Calculated properties

r2SCAN meta-GGA predicts that Ti$_3$CO [P3m1] has a unit cell volume (Z = 1) of 57.95 Å³ and a volume per atom of 11.59 Å³.

AM05 gives Na$_2$GaH$_5$ [P4/mmm] a unit cell volume (Z = 1) of 99.22 Å³ and a volume per atom of 12.40 Å³.

N12 predicts that PtInGa [F$\bar{4}$3m] has a unit-cell volume (12 atoms) of 235.1 Å³ and a volume per atom of 19.59 Å³.

GGA-PBE gives half-Heusler TiPtSn [F$\bar{4}$3m] a unit cell volume (Z = 4) of 241.8 Å³.

r2SCANh gives strontium iron arsenide (SrFe$_2$As$_2$) [I4/mmm] a conventional cell volume of 204.9 Å³, a number of atoms in the cell of 10 and a volume per atom of 20.49 Å³.

GGA-PBEsol predicts that CsAuBr2Cl [Cm] has a volume of the conventional unit cell of 636.8 Å³ and a number of atoms in the cell of 20.

PET-OMat-S (machine-learned potential) predicts that HfSb [P2$_1$3] has a cell volume V (Z = 4) of 178.4 Å³.

r2SCAN meta-GGA gives CuGeF$_6$ [P$\bar{1}$] a volume of the unit cell (8 atoms) of 92.91 Å³.

DFT-LDA gives Y$_2$Cu$_2$GeSn [P3m1] a conventional cell volume (6 atoms) of 113.3 Å³.

r2SCAN+rVV10 gives CsLiPtCl$_6$ [P312] a unit cell volume (Z = 1) of 265.9 Å³ and a volume per atom of 29.54 Å³.

GGA-PBE predicts that In$_2$ZnO$_4$ [R3m] has a volume of the unit cell (hexagonal axes, 21 atoms) of 286.1 Å³ and a volume per atom of 13.63 Å³.

optB88-vdW predicts that Cs2KRbAu4Se4 [Imm2] has a unit cell volume (24 atoms) of 794.2 Å³ and a volume per atom of 33.09 Å³.

r2SCAN+D3(BJ) predicts that WV2S2Se4 [Cm] has a cell volume V of 347.7 Å³ and a number of atoms in the cell of 18.

ωB97X predicts that Cs2BaSrCl6 [P4/m] has a unit-cell volume (10 atoms) of 377.2 Å³ and a volume per atom of 37.72 Å³.

MACE-MPA-0 (machine-learned potential) predicts that TaRuCoCu [Pmmm] has a unit cell volume of 53.59 Å³, a number of formula units Z of 1 and a volume per atom of 13.40 Å³.

r2SCAN+D3(BJ) predicts that HgTe [F-43m] has a conventional cell volume of 279.5 Å³, a number of formula units Z of 4 and a volume per atom of 34.94 Å³.